Calculated properties

[r²SCAN+rVV10+SOC] double perovskite Ba2CdO6W: unit cell volume (40 atoms) = 577.9 Å³
[r²SCAN] LaO4Pa in I41/amd, #141: unit cell volume (24 atoms) = 336.7 Å³